First-principles data

compound & space group & case & method & remark & result \\
\hline
tetragonal yttrium thiophosphate & I4$_{1}$/acd, no. 142 & Cr$_\text{Y}$ defect, 8a site (0, 0.25, 0.38), most favorable growth conditions for the defect & r2SCAN with HSE06 band edges & further charges may be stable & formation energy with Fermi level in mid gap 1.54 eV \\
Ga$_{0.9}$Sc$_{0.1}$O$_{1.5}$ on top of GaN & - & - & dielectric-dependent PBE0 & a learned potential made the glass & calculated insulator gap 4.867 eV \\
monoclinic ZnInF$_{5}$ & C2/c, no. 15 & - & DFT-r2SCAN & - & elastic constant (C44) 32.0 GPa; elastic constant (C55) 60.3 GPa; elastic constant (C66) 19.4 GPa; elastic constant (C15) 56.6 GPa; elastic constant (C25) -24.0 GPa; elastic constant (C35) -15.6 GPa \\
trigonal Hf$_{6}$CN$_{2}$ & P$\bar{3}$1m, no. 162 & - & SevenNet-0 (machine-learned potential) & - & energy of formation -1.2 eV per atom \\
Fe₂CoCuB₄ & Imm2, orthorhombic & -0.8% uniaxial strain along [100] & DFT-r2SCAN & - & net moment 0.3 μB per atom \\
monoclinic IGZO & P2/m, no. 10 & (O$_\text{i}$ + O$_\text{i}$) complex, long-range-ordered alloy & DFT-HSE06 & O_i–O_i(-4) may not be converged; at or just beyond a band edge in HSE06 & transition level above valence band (-2/-4) 3.00 eV \\
VMoMnGe & F-43m & - & PBEsol+DMFT & not the ground state & largest lasting moment of a d shell in the paramagnet 1.539 μB; largest instantaneous moment of a d shell 2.485 μB; mass enhancement of the quasiparticles 2.350 \\
monoclinic AuAsO$_{2}$ & C2, no. 5 & 300 K & r2SCAN+rVV10 & - & median speed (heat carriers along the best direction) 1.5 km/s; median lifetime (heat carriers along the best direction) 10 ps \\